crystal  space group  system  observed  method  remark  result
monoclinic EuHO5S  P21/c  -  -  r2SCAN meta-GGA  -  elastic modulus c11 133 GPa; elastic modulus c12 45.8 GPa; elastic modulus c13 75.4 GPa; elastic modulus c22 154 GPa; elastic modulus c23 61.1 GPa; elastic modulus c33 84.7 GPa
Ce2Mg17Ru4  I-42m  -  -  r2SCAN meta-GGA  -  mean Bader basin volume V_Bader of Ce 22.5 Å³; mean Bader basin volume V_Bader of Mg 11.3 Å³; mean Bader basin volume V_Bader of Ru 61.9 Å³
rhombohedral Bi3Cu2O14Sb3  R-3m  -  -  HSE06 hybrid DFT  -  calculated E_gap 1.76 eV
TaGa2Al  I4/mmm  (112) surface  -  r2SCAN meta-GGA  on (112), next to Ta  ΔE‡_diss from CH4(g) (r²SCAN) 0.58 eV; r2SCAN E_act for CH4_ads dissociation 0.69 eV; transition-state (TS) energy for CH4 splitting at the r2SCAN level 0.58 eV
tetragonal CCoPtSc2  P4/mmm  -  -  r2SCAN meta-GGA  -  Weiss temperature θW 399 K
Fr2KCuF6  Fm-3m  -  -  r2SCAN meta-GGA  -  E_hull 0.0 meV per atom; D_calc 5.92 g/cc; SOC-corrected formation energy -2.561 eV atom⁻¹
triclinic Li6Nb2O7  P-1  (0 0 1) surface, terminated by Li over O, from the bulk band edges  -  HSE06 hybrid DFT  The ionisation energy lies outside the usual range, so it may be wrong  surface electron affinity 0.93 eV
monoclinic Cr3Ir2KS8  C2/m  -  -  r2SCAN meta-GGA  the magnetic order is undecided  net magnetization 0.64 μB/atom
trigonal Ga4Ge2Hg2Y3  P-3m1  -  -  r2SCAN meta-GGA  -  V/N 21.9 Å³ per atom
monoclinic InSbSeTe2  C2/m  -  -  rVV10  -  distance from selenium to the closest atom in its first coordination shell 2.866 Å; maximum distance from Se to its first-shell neighbors 3.282 Å
P63/mmc Zr(0001) on R-3m RbPrSe2(0001)  -  -  -  r2SCAN+rVV10  -  shortest distance across the interface 3.94 Å; interface dipole potential step ΔV 2.13 eV
monoclinic Ba4Ga2O  P21/m  silicon replacing gallium (7-fold site), site fraction 1/8  -  HSE06 hybrid DFT  -  mean density of states in a window of roughly ±0.4 eV centred on EF 0.596 states/eV per atom
NbNiPd  Cmcm  -  -  r2SCAN meta-GGA  -  ρ × λ (worst axis) 18.6 ×10⁻¹⁶ Ω m²
ZrN(100)/Na3Sb(0001) interface  -  -  -  r2SCAN+rVV10  this method failed a lab check: work of separation  work of separation 0.56 J/m²
monoclinic CuH10C10P2O2I  C2  free holes  -  r2SCAN+SOC  -  maximum S²σ/τ at room temperature 9.7 ×10¹⁰ W/(m K² s); maximum S²σ/τ at 600 K 12 ×10¹⁰ W/(m K² s); maximum S²σ/τ at 900 K 12 ×10¹⁰ W/(m K² s)
La2Pd3Ge4Si  P-4m2  -  -  r2SCAN meta-GGA  -  principal EFG component Vzz at the La site 3.98 ×10²¹ V/m²; ηQ(La) 0.92; absolute value of eQV_zz/h at the lanthanum nucleus 19.8 MHz; frequency of the uppermost La NQR line 3.87 MHz; principal EFG component Vzz at the Si site -4.81 ×10²¹ V/m²; ηQ(Si) 0.00
CsPbF3(100)/Ca4Sb2O(001) interface  -  -  -  r2SCAN+rVV10  -  work of separation 0.83 J/m²; shortest distance across the interface 2.29 Å; interface dipole potential step ΔV -2.93 eV
BaPtSi3  I4mm  -  -  PBEsol+SOC  -  relative increase in electrical resistivity with temperature at room temperature 0.39 % per K; electrical resistivity at 77 K 2.9 μΩ-cm; electrical resistivity ρ at room temperature of a 8 nm wire oriented along the most favourable of the three axes 40 μΩ-cm; current-weighted average electron MFP ⟨ℓ⟩ at room temperature 7.4 nm; Drude relaxation time at room temperature 10 fs; electronic thermal conductivity from the Wiedemann–Franz law at room temperature 29 W m-1 K-1
hexagonal RhScY  P-62m  -  -  r2SCAN meta-GGA  -  mean Bader basin volume V_Bader of Y 17.2 Å³; mean Bader basin volume V_Bader of Sc 13.0 Å³; mean Bader basin volume V_Bader of Rh 35.6 Å³
trigonal S14Si2Y6Zn  P3  -  S14Si2Y6Zn (hexagonal, P63): density 3.902 g/cm³ (single crystal, calculated from X-ray cell)  r2SCAN meta-GGA  -  E_hull 8 meV per atom; atomization energy per atom 5.19 eV atom⁻¹; D_calc 3.84 g/cc
monoclinic Ag3Hg2  C2/m  -  -  HSE12s  -  mean density of states in a window of roughly ±0.2 eV centred on EF 0.230 states/eV per atom
hydrogenated amorphous silicon, with 10% H  -  electrons trapped by the film itself, mean across sites  -  r2SCAN meta-GGA  the same calculation in HSE06 failed its lab check in oxides; a learned potential made the glass  charge-state transition level (−/0) referenced to the VBM 0.91 eV
SiH3F  P21/c  -  -  rMS-RPBEl  doubtful  directional harmonic mean hole mass ⟨1/mh*⟩⁻¹ 3.011 mₑ
cubic Cr4IrW  F-43m  -  -  r2SCAN meta-GGA  -  width of the magnon spectrum 151 meV
rhombohedral CdGaPSe  R3m  -  -  WC  -  conduction-band effective mass 0.05 mₑ
hexagonal CoIr3Mn4  P63/mmc  -  -  r2SCAN meta-GGA  -  maximum local magnetic moment 3.58 Bohr magnetons; magnetisation μ0M 0.00 T; magnitude of the spin polarisation P at the Fermi energy 0.00 %; magnetic energy difference ΔE = E_other − EFM (lowest-energy other order) -244 meV per magnetic atom
monoclinic O8P2SnSr  C2/c  lithium replacing strontium  -  DD-RSH-CAM  further charges may be stable  charge-state transition level (−/0) referenced to the VBM 2.59 eV; charge-state transition level (−/0) under the CBM 5.79 eV
monoclinic Nb2O3 (niobium(III) oxide)  C2/c  -  -  r2SCAN+SOC  The undoped crystal's own electrons and holes change the coefficient by 10 μV/K or more up to 10²¹ per cm³ at 300 K, up to 10²¹ at 600 K and up to 10²¹ at 900 K, and the second set's often at heavier doping and lower temperature too. Those values, of which some even have their sign reversed, hang on the overlap, and on giving electrons and holes the same relaxation time. r2SCAN can close a real gap. HSE06 gives these bands no gap  undoped Seebeck coefficient along the third-best conducting direction at room temperature 4 uV/K; undoped Seebeck coefficient along the third-best conducting direction at 600 K 9 uV/K; undoped Seebeck coefficient along the third-best conducting direction at 900 K 15 uV/K
tetragonal BiPd2Ti  P4/mmm  -  -  r2SCAN meta-GGA  -  wavelength at the reflectance minimum 750 nm; reflectance at the dip 55 %
tetragonal Al2CaGaPt  I4mm  -  -  r2SCAN meta-GGA  -  ratio of absorption cross-section to particle volume for a small sphere suspended in water at wavelengths of 400 to 700 nm 19 μm²/μm³; ratio of absorption cross-section to particle volume for a small sphere suspended in water at wavelengths of 700 to 1350 nm 5.2 μm²/μm³
monoclinic FeO8P2Tl  C2/m  -  -  r2SCAN+U  -  Weiss temperature θW -31 K
sodium electro-sodalite (Al3Na4O12Si3)  -  -  -  r2SCAN meta-GGA  -  principal EFG component Vzz at the Na site 0.53 ×10²¹ V/m²; ηQ(Na) 0.00; absolute value of eQV_zz/h at the sodium nucleus 1.34 MHz; frequency of the uppermost Na NQR line 0.669 MHz; principal EFG component Vzz at the Al site -0.32 ×10²¹ V/m²; ηQ(Al) 0.00